Simulation summary

DFT-r2SCAN predicts that Ir2Cu2SO5 in Cm has an average distance d_avg from O to the 3 nearest atoms of 1.997 angstrom and an average distance d_avg from S to the 3 nearest atoms of 2.200 angstrom.